{"formula": "rock salt mercury(II) sulfide", "sg": "Fm-3m", "xc": "GGA-PBEsol", "unit cell volume [Å³]": 163.5, "number of atoms in the cell": 8, "volume per atom [Å³]": 20.44}
{"formula": "WMoS3O", "sg": "P1", "xc": "CHGNet 0.3.0 (machine-learned potential)", "unit cell volume [Å³]": 207.5, "number of atoms in the cell": 12, "volume per atom [Å³]": 17.29}
{"formula": "IrPt2Si4", "sg": "C2/m", "xc": "GGA-PBEsol", "unit cell volume (14 atoms) [Å³]": 213.3}
{"formula": "bismuth antimonide", "sg": "R3m", "xc": "SCAN", "unit cell volume (hexagonal axes, 6 atoms) [Å³]": 194.7}
{"formula": "RuCuZnSn", "sg": "F-43m", "xc": "optB88-vdW", "unit cell volume (16 atoms) [Å³]": 246.0}
{"formula": "Cu6PbWSe8", "sg": "F-43m", "xc": "PET-OMAD-S (machine-learned potential)", "unit cell volume (64 atoms) [Å³]": 1424, "volume per atom [Å³]": 22.25}
{"formula": "ordered In0.5Al0.5As", "sg": "Pmn21", "xc": "SevenNet-l3i5+D3(BJ) (machine-learned potential)", "unit cell volume (8 atoms) [Å³]": 204.0}
{"formula": "Cs4HgNi3F12", "sg": "R-3m", "xc": "r²SCAN", "unit cell volume (hexagonal axes) [Å³]": 1020, "number of atoms in the cell": 60}
{"formula": "ilmenite-type LiNbO3", "sg": "R-3", "xc": "HSEsol", "unit cell volume (hexagonal axes) [Å³]": 325.8, "number of formula units Z": 6}
{"formula": "Al4B6O15", "sg": "R3", "xc": "r²SCAN", "unit cell volume (hexagonal axes) [Å³]": 734.2, "number of atoms in the cell": 75, "volume per atom [Å³]": 9.790}
{"formula": "Y3HfCo8", "sg": "R3m", "xc": "r²SCAN", "unit cell volume (hexagonal axes) [Å³]": 538.9, "number of formula units Z": 3}
{"formula": "Ca2CdSe3", "sg": "Immm", "xc": "LDA", "unit cell volume [Å³]": 303.7, "number of atoms in the cell": 12, "volume per atom [Å³]": 25.31}